Crystal & Space group & Functional & Result \\
\hline
zinc-blende InP & F-43m & r²SCAN+rVV10 & indium phonon band centre 122 cm⁻¹; phosphorus phonon band centre 293 cm⁻¹ \\
Rb₂Si₂S₅ & C2/c & r²SCAN+rVV10 & rubidium phonon band centre 70 cm⁻¹; silicon phonon band centre 396 cm⁻¹; sulfur phonon band centre 243 cm⁻¹ \\
CrCl₃ & C2/m & r²SCAN+U+rVV10 & chromium phonon band centre 253 cm⁻¹; chlorine phonon band centre 207 cm⁻¹ \\
Mg2ZnMoN4 & I-42m & r²SCAN & magnesium phonon band centre 328 cm⁻¹; zinc phonon band centre 162 cm⁻¹; molybdenum phonon band centre 284 cm⁻¹; nitrogen phonon band centre 537 cm⁻¹ \\
RbLaO₂ & R3̄m & r²SCAN & rubidium phonon band centre 85 cm⁻¹; lanthanum phonon band centre 134 cm⁻¹; oxygen phonon band centre 292 cm⁻¹ \\
Cs₂KCuF₆ double perovskite & - & r²SCAN & cesium phonon band centre 66 cm⁻¹; potassium phonon band centre 155 cm⁻¹; copper phonon band centre 281 cm⁻¹; fluorine phonon band centre 254 cm⁻¹ \\
Li2CeBr6 & P-31m & r²SCAN+rVV10 & lithium phonon band centre 213 cm⁻¹; cerium phonon band centre 130 cm⁻¹; bromine phonon band centre 96 cm⁻¹ \\
La₂TeS₂ & P3̄m1 & r²SCAN+rVV10 & lanthanum phonon band centre 107 cm⁻¹; tellurium phonon band centre 89 cm⁻¹; sulfur phonon band centre 227 cm⁻¹ \\
AgMgGaSe3 & Cm & r²SCAN+rVV10 & silver phonon band centre 75 cm⁻¹; magnesium phonon band centre 253 cm⁻¹; gallium phonon band centre 171 cm⁻¹; selenium phonon band centre 148 cm⁻¹ \\
Sr₂(CN₂)Cl₂ & C2/m & r²SCAN & strontium phonon band centre 123 cm⁻¹; carbon phonon band centre 859 cm⁻¹; nitrogen phonon band centre 559 cm⁻¹; chlorine phonon band centre 149 cm⁻¹ \\
GdZnSn₂ & P4/nmm & r²SCAN & gadolinium phonon band centre 100 cm⁻¹; zinc phonon band centre 117 cm⁻¹; tin phonon band centre 101 cm⁻¹ \\
Ag2CoCr2S6 & C2/m & r²SCAN & mean phonon frequency 231 cm⁻¹; Θ_D from the first moment of the phonon DOS 443 K; maximum phonon gap 0 cm⁻¹; zero-point vibrational energy 42.9 meV per atom; constant-volume specific heat (Cv, 298 K) 0.426 J/g·K \\
defect chalcopyrite ZnGa₂Se₄ & - & r²SCAN & zinc phonon band centre 143 cm⁻¹; gallium phonon band centre 178 cm⁻¹; selenium phonon band centre 155 cm⁻¹ \\
HfTi₂N & Cmmm & r²SCAN & hafnium phonon band centre 123 cm⁻¹; titanium phonon band centre 270 cm⁻¹; nitrogen phonon band centre 525 cm⁻¹ \\
BaFe₂P₂ & I4/mmm & r²SCAN & mean phonon frequency 208 cm⁻¹; Θ_D from the first moment of the phonon DOS 398 K; maximum phonon gap 23 cm⁻¹; zero-point vibrational energy 38.6 meV per atom; constant-volume specific heat (Cv, 298 K) 0.363 J/g·K \\
NdScO3 & Pnma & r²SCAN & neodymium phonon band centre 134 cm⁻¹; scandium phonon band centre 302 cm⁻¹; oxygen phonon band centre 396 cm⁻¹ \\
MgGaAlTeSe3 & P1 & r²SCAN+rVV10 & magnesium phonon band centre 238 cm⁻¹; gallium phonon band centre 173 cm⁻¹; aluminum phonon band centre 307 cm⁻¹; tellurium phonon band centre 108 cm⁻¹; selenium phonon band centre 143 cm⁻¹ \\
YIr3B2 & P6/mmm & r²SCAN & yttrium phonon band centre 137 cm⁻¹; iridium phonon band centre 126 cm⁻¹; boron phonon band centre 464 cm⁻¹ \\
Mn₅B₆ & Cmmm & r²SCAN & manganese phonon band centre 264 cm⁻¹; boron phonon band centre 599 cm⁻¹ \\
PdCrTiO₆ & P4₂nm & r²SCAN & palladium phonon band centre 261 cm⁻¹; chromium phonon band centre 301 cm⁻¹; titanium phonon band centre 252 cm⁻¹; oxygen phonon band centre 460 cm⁻¹ \\
MoAl₃ & C2/m & r²SCAN & mean phonon frequency 271 cm⁻¹; Θ_D from the first moment of the phonon DOS 520 K; maximum phonon gap 0 cm⁻¹; zero-point vibrational energy 50.4 meV per atom; constant-volume specific heat (Cv, 298 K) 0.485 J/g·K \\
Mg₅VO₆ & C2/m & r²SCAN+U & magnesium phonon band centre 345 cm⁻¹; vanadium phonon band centre 288 cm⁻¹; oxygen phonon band centre 445 cm⁻¹ \\
BaAg₂ZnF₈ & P1̄ & r²SCAN & silver phonon band centre 145 cm⁻¹; barium phonon band centre 100 cm⁻¹; zinc phonon band centre 178 cm⁻¹; fluorine phonon band centre 256 cm⁻¹ \\
BaSF & C2/m & r²SCAN & barium phonon band centre 99 cm⁻¹; sulfur phonon band centre 201 cm⁻¹; fluorine phonon band centre 223 cm⁻¹ \\